| Crystal | Symmetry | Theory | Remark | Result |
|---|---|---|---|---|
| C2H8N8O6Sr | C2/c | r2SCAN+rVV10 | - | elastic constant (C46) -2.2 GPa |
| Mg-Au-Zn compound Mg2AuZn3 | R-3m | r2SCAN | - | elastic constant (C11) 155 GPa; elastic constant (C12) 47.8 GPa; elastic constant (C13) 55.2 GPa; elastic constant (C33) 182 GPa; elastic constant (C44) 51.3 GPa; elastic constant (C14) 15.0 GPa |
| Y2Pd5Ge2 | P4/mmm | r2SCAN | - | elastic constant (C11) 172 GPa; elastic constant (C12) 99.1 GPa; elastic constant (C13) 112 GPa; elastic constant (C33) 193 GPa; elastic constant (C44) 60.6 GPa; elastic constant (C66) 53.1 GPa |
| Na4CP2O7·2H2O | P-4 | r2SCAN+rVV10 | - | elastic constant (C16) -2.4 GPa |
| Sm(NO3)3·6H2O | P-1 | r2SCAN+rVV10 | - | elastic constant (C44) 9.2 GPa; elastic constant (C55) 7.7 GPa; elastic constant (C66) 9.9 GPa; elastic constant (C14) 1.0 GPa; elastic constant (C15) -0.4 GPa; elastic constant (C16) -4.5 GPa |
| ZrSe3 (zirconium selenide) | Cmcm | r2SCAN+rVV10 | elastically unstable | elastic constant (C11) 99.4 GPa; elastic constant (C12) 7.7 GPa; elastic constant (C13) 17.6 GPa; elastic constant (C22) 47.0 GPa; elastic constant (C23) 15.2 GPa; elastic constant (C33) 130 GPa |
| Ag2CuPS4 | I-4 | r2SCAN | - | elastic constant (C11) 89.7 GPa; elastic constant (C12) 63.4 GPa; elastic constant (C13) 57.3 GPa; elastic constant (C33) 73.6 GPa; elastic constant (C44) 11.8 GPa; elastic constant (C66) 22.8 GPa |
| Ca-Rh-Al compound Ca2Rh2Al3 | C2/m | r2SCAN | - | elastic constant (C46) 3.8 GPa |
| Ag2Fe(BO3)2 | P-1 | r2SCAN+U | - | elastic constant (C11) 254 GPa; elastic constant (C12) 97.4 GPa; elastic constant (C13) 104 GPa; elastic constant (C22) 273 GPa; elastic constant (C23) 81.5 GPa; elastic constant (C33) 137 GPa |
| La4AuSe2S | P2/m | r2SCAN+rVV10 | - | elastic constant (C46) 14.2 GPa |
| CeCo2P2 (cerium cobalt phosphide) | I4/mmm | r2SCAN | - | elastic constant (C11) 293 GPa; elastic constant (C12) 63.0 GPa; elastic constant (C13) 83.4 GPa; elastic constant (C33) 205 GPa; elastic constant (C44) 131 GPa; elastic constant (C66) 109 GPa |
| Hf-Mo-Ga compound HfMoGa | Imma | r2SCAN | - | elastic constant (C44) 108 GPa; elastic constant (C55) 98.2 GPa; elastic constant (C66) 79.6 GPa |
| C14H18Ag2Br4N2 | P21/c | r2SCAN+rVV10 | - | elastic constant (C46) 2.5 GPa |
| Na3Co(CO3)2Cl | Fd-3 | r2SCAN+U | - | elastic constant (C11) 88.8 GPa; elastic constant (C12) 38.2 GPa; elastic constant (C44) 35.1 GPa |
| La-Mg-Ni compound La3Mg4Ni4 | Immm | r2SCAN | - | elastic constant (C11) 74.2 GPa; elastic constant (C12) 51.3 GPa; elastic constant (C13) 54.8 GPa; elastic constant (C22) 94.4 GPa; elastic constant (C23) 38.0 GPa; elastic constant (C33) 78.0 GPa |
| ErPt | Pnma | r2SCAN | - | elastic constant (C44) 50.1 GPa; elastic constant (C55) 36.3 GPa; elastic constant (C66) 50.9 GPa |
| La-Pd-Al compound LaPd5Al2 | I4/mmm | r2SCAN | - | elastic constant (C11) 195 GPa; elastic constant (C12) 101 GPa; elastic constant (C13) 103 GPa; elastic constant (C33) 177 GPa; elastic constant (C44) 49.7 GPa; elastic constant (C66) 49.8 GPa |
| Mg-Rh-Pt compound Mg5RhPt6 | Immm | r2SCAN | - | elastic constant (C44) 85.9 GPa; elastic constant (C55) 108 GPa; elastic constant (C66) 88.8 GPa |
| Pd(AsF6)2 | P-1 | r2SCAN+rVV10 | - | elastic constant (C24) -0.6 GPa; elastic constant (C25) 2.1 GPa; elastic constant (C26) -2.5 GPa; elastic constant (C34) -1.2 GPa; elastic constant (C35) -2.5 GPa; elastic constant (C36) -4.2 GPa |
| Y-Ag-In compound Y3Ag2In | P4/mmm | r2SCAN | - | elastic constant (C11) 97.4 GPa; elastic constant (C12) 50.9 GPa; elastic constant (C13) 57.1 GPa; elastic constant (C33) 97.0 GPa; elastic constant (C44) 39.6 GPa; elastic constant (C66) 38.5 GPa |
| Ti4Nb2C3P3 | C2/c | r2SCAN | - | elastic constant (C11) 349 GPa; elastic constant (C12) 114 GPa; elastic constant (C13) 139 GPa; elastic constant (C22) 349 GPa; elastic constant (C23) 138 GPa; elastic constant (C33) 409 GPa |
| Mg-Co-Al compound MgCoAl4 | Pmma | r2SCAN | - | elastic constant (C44) 57.7 GPa; elastic constant (C55) 61.0 GPa; elastic constant (C66) 78.4 GPa |
| NbMoB2 (niobium molybdenum boride) | Pmc2_1 | r2SCAN | - | elastic constant (C44) 160 GPa; elastic constant (C55) 253 GPa; elastic constant (C66) 201 GPa |
| Zr-Pd-Zn compound Zr8Pd3Zn | P4/mmm | r2SCAN | - | elastic constant (C11) 201 GPa; elastic constant (C12) 78.1 GPa; elastic constant (C13) 102 GPa; elastic constant (C33) 142 GPa; elastic constant (C44) 67.7 GPa; elastic constant (C66) 46.7 GPa |
| C6H5O3PSn | Cc | r2SCAN+rVV10 | - | elastic constant (C44) 12.1 GPa; elastic constant (C55) 17.3 GPa; elastic constant (C66) 11.1 GPa; elastic constant (C15) 5.4 GPa; elastic constant (C25) 1.8 GPa; elastic constant (C35) 4.1 GPa |
| Ba-Ni-Rh compound Ba2NiRh2 | Immm | r2SCAN | - | elastic constant (C44) 13.4 GPa; elastic constant (C55) 13.9 GPa; elastic constant (C66) 27.3 GPa |
| Ca3Zr2NbN6 (calcium zirconium niobium nitride) | C2/m | r2SCAN | - | elastic constant (C11) 394 GPa; elastic constant (C12) 93.3 GPa; elastic constant (C13) 81.6 GPa; elastic constant (C22) 396 GPa; elastic constant (C23) 82.5 GPa; elastic constant (C33) 363 GPa |
| Ba4P3 | Pbam | r2SCAN+rVV10 | - | elastic constant (C11) 59.7 GPa; elastic constant (C12) 22.0 GPa; elastic constant (C13) 25.0 GPa; elastic constant (C22) 45.0 GPa; elastic constant (C23) 25.5 GPa; elastic constant (C33) 68.3 GPa |
| Y2MnC4 (yttrium manganese carbide) | P-1 | r2SCAN | - | elastic constant (C11) 248 GPa; elastic constant (C12) 51.8 GPa; elastic constant (C13) 52.2 GPa; elastic constant (C22) 201 GPa; elastic constant (C23) 129 GPa; elastic constant (C33) 226 GPa |
| YScAg2Ge2 (yttrium scandium silver germanide) | P3m1 | r2SCAN | - | elastic constant (C11) 171 GPa; elastic constant (C12) 88.9 GPa; elastic constant (C13) 49.3 GPa; elastic constant (C33) 133 GPa; elastic constant (C44) 55.5 GPa; elastic constant (C14) 4.1 GPa |
| Nb-Fe-Ir compound NbFeIr2 | P4/mmm | r2SCAN | - | elastic constant (C11) 377 GPa; elastic constant (C12) 194 GPa; elastic constant (C13) 206 GPa; elastic constant (C33) 436 GPa; elastic constant (C44) 162 GPa; elastic constant (C66) 169 GPa |
| In2CrVO6 (indium chromium vanadium oxide) | R3 | r2SCAN+U | - | elastic constant (C15) -13.5 GPa |